We ran r2SCAN on CrFe2Zn (Cmm2) and found that its energy above hull (E<sub>hull</sub>) is 201 meV per atom, its cohesive energy (E<sub>coh</sub>) is 3.41 eV/atom, its density of states at the Fermi level is 0.56 per eV per atom, its Sommerfeld parameter γ from the bare DOS at E<sub>F</sub> is 5.28 mJ/(mol K²) and its ρ<sub>calc</sub> is 7.93 g/cc. We ran PBEsol+DMFT on CoPdNi<sub>4</sub> (C2/m) and found that its Sommerfeld coefficient is 162.42 mJ/(mol K²). We ran r2SCAN on LaIn2S4 (Cmcm) and found that its energy above hull (E<sub>hull</sub>) is 83 meV per atom, its cohesive energy (E<sub>coh</sub>) is 4.24 eV/atom, its density of states at the Fermi level is 0.24 per eV per atom, its Sommerfeld parameter γ from the bare DOS at E<sub>F</sub> is 3.99 mJ/(mol K²) and its ρ<sub>calc</sub> is 5.06 g/cc. When YScAl<sub>2</sub>O<sub>6</sub> (Pmn2<sub>1</sub>) is calculated with r2SCAN, quasi-harmonic to first order, at constant pressure, with the electrons' part, if any, the heat capacity at constant pressure at 300 K (r2SCAN) is 181 J/(mol K). We ran r2SCAN on Mg3Pt4Ga4 (Immm) and found that its energy above hull (E<sub>hull</sub>) is 70 meV per atom, its cohesive energy (E<sub>coh</sub>) is 4.26 eV/atom, its density of states at the Fermi level is 0.37 per eV per atom, its Sommerfeld parameter γ from the bare DOS at E<sub>F</sub> is 9.5 mJ/(mol K²), its ρ<sub>calc</sub> is 10.19 g/cc and its DFT+SOC formation energy is -0.673 eV/atom. When a CrAl<sub>12</sub>(0 0 1) slab (Im-3) (film thickness 11.2 Å) is calculated with PBEsol+DMFT, the Sommerfeld coefficient is 19.27 mJ/(mol K²). When La2Ag3In4Ga (P-4m2) is calculated with r2SCAN, the energy above hull (E<sub>hull</sub>) is 27 meV per atom, the cohesive energy (E<sub>coh</sub>) is 3.33 eV/atom, the density of states at the Fermi level is 0.41 per eV per atom, the Sommerfeld parameter γ from the bare DOS at E<sub>F</sub> is 9.7 mJ/(mol K²) and the ρ<sub>calc</sub> is 7.73 g/cc. We ran r2SCAN on BaNiN<sub>3</sub> (C2/m) and found that its phonon contribution to the entropy (T = 50 K) is 18.5 J/(mol K), its phonon contribution to the entropy (T = 100 K) is 48.5 J/(mol K), its phonon contribution to the entropy (T = 200 K) is 96.0 J/(mol K), its phonon contribution to the entropy (T = 298 K) is 132.0 J/(mol K), its phonon contribution to the entropy (T = 600 K) is 205.5 J/(mol K) and its phonon contribution to the entropy (T = 1000 K) is 264.5 J/(mol K).